Calculated properties

Within r²SCAN, tetragonal Sc3ZrPt12 in P4/mmm is found to have an absorption of a small sphere in water (400 to 700 nm) of 6.8 μm²/μm³ and an absorption of a small sphere in water (700 to 1350 nm) of 3.4 μm²/μm³.

Within r²SCAN, tetragonal Mg2MnPt9 in P4/mmm is found to have a magnetisation of 0.27 T and a spin polarisation at Fermi level of 5 %.

A neutral vacant K site in monoclinic potassium nitrite in Cm (K-rich conditions) was studied in r²SCAN, where its defect formation energy equals 4.46 eV.

tetragonal AgZn2AlO4 in I-42m was studied in PBEsol, where its lowest optical phonon at the zone centre (negative if imaginary) equals 59.85 cm⁻¹.

Within r²SCAN, cubic Ti6PtSb in Pm-3 is found to have a nearest neighbours (Ti–Ti) of 2.45 Å, a nearest neighbours (Ti–Pt) of 2.83 Å and a nearest neighbours (Ti–Sb) of 2.88 Å.

rhombohedral ordered Mg0.5Hg0.5O in R-3m was studied in r²SCAN, where its shear modulus equals 29.5 GPa, its Young's modulus equals 81.0 GPa, its Poisson ratio equals 0.37, its density equals 8.00 g/cm³, its hydrostatic bulk modulus equals 96.6 GPa and its universal anisotropy index equals 25.

Within HSE06, trigonal CdSb2 in P-3m1 is found to have a theoretical band gap with spin-orbit coupling of 0.00 eV.

Within vdW-DF-cx, trigonal TaMo2Se2Te4 in P3m1 is found to have a volume of 24.7 Å³ per atom.

Within HSE06, tetragonal ordered La2Ni3AuSi0.5Ge3.5 in I-42m (under biaxial strain of -1% in the (001) plane) is found to have a theoretical band gap of 0.00 eV.

Within vdW-DF-cx, tetragonal ordered Mg0.25Hg0.75Te in P-4m2 is found to have a volume of 34.1 Å³ per atom.

orthorhombic Ca3Ag4Bi4 in Immm was studied in r2SCAN+rVV10, where its field gradient Vzz (Ag) equals 2.19 ×10²¹ V/m² and its field gradient's asymmetry (Ag) equals 0.47.

monoclinic RbUO3F in P2_1/m was studied in r²SCAN, where its electron density of states mass equals 33 m_e, its effective density of conduction states at 300 K equals 4.8e+21 per cm³, its distance to the next conduction band equals 0.00 eV, its hole mass equals 7.5 m_e, its hole density of states mass equals 8.5 m_e and its effective density of valence states at 300 K equals 6.3e+20 per cm³.